Simulation summary

At the DFT (PBE) level, O3 Sr1 Ti1 in Amm2 shows a cell volume V (Z = 2) of 123.3 Å³.
At the MACE-MPA-0 (machine-learned potential) level, CdHgTe2 in R3m shows a cell volume V (hexagonal axes) of 886.4 Å³ and a number of formula units Z of 6.
According to r2SCAN meta-GGA, K3TaO8 in I-42m has a cell volume V (Z = 2) of 360.7 Å³.
At the r²SCAN+rVV10 level, Bi5 Ga4 O11 in Pmc2$_{1}$ shows a cell volume V of 629.6 Å³ and a number of atoms in the cell of 40.
At the DFT (PBE) level, Al4PAs2Sb in Pmm2 shows a cell volume V of 194.3 Å³ and a number of formula units Z of 1.
At the MACE-MPA-0 (machine-learned potential) level, Cd2 Pb2 S1 Se3 in Cm shows a cell volume V of 414.9 Å³ and a number of formula units Z of 2.
According to PET-OMat-S (machine-learned potential), cotunnite-type ZrO$_{2}$ has a cell volume V of 123.8 Å³ and a number of formula units Z of 4.
According to r2SCAN meta-GGA, Au10 Cd3 Y4 in Cmce has a cell volume V of 1392 Å³ and a number of atoms in the cell of 68.
According to PBE+D3(BJ), Ga1 S1 in P-6m2 has a cell volume V of 171.1 Å³ and a number of atoms in the cell of 8.
According to PET-OMat-S (machine-learned potential), Co1 Fe1 Ga2 Mn2 Mo2 in P-4m2 has a cell volume V of 101.1 Å³, a number of formula units Z of 1 and a volume per atom of 12.64 Å³.
At the r²SCAN+rVV10 level, Cu2BeSnTe4 in I-4 shows a cell volume V (16 atoms) of 427.7 Å³ and a volume per atom of 26.73 Å³.
At the r2SCAN meta-GGA level, Br3 Ca1 Li1 in Imm2 shows a cell volume V (Z = 2) of 288.3 Å³.
According to MACE-MPA-0 (machine-learned potential), C1 N1 Ta2 in P4/mmm has a cell volume V of 43.83 Å³ and a number of atoms in the cell of 4.
According to r2SCAN meta-GGA, BaPt5Ge3 in Cmcm has a cell volume V (Z = 4) of 679.3 Å³ and a volume per atom of 18.87 Å³.
At the DFT (PBE) level, Hf1 N3 Nb1 Zr1 in P-3m1 shows a cell volume V (Z = 2) of 137.9 Å³ and a volume per atom of 11.49 Å³.
At the r2SCAN meta-GGA level, Ir2 La1 O6 in P-31m shows a cell volume V of 122.7 Å³ and a number of atoms in the cell of 9.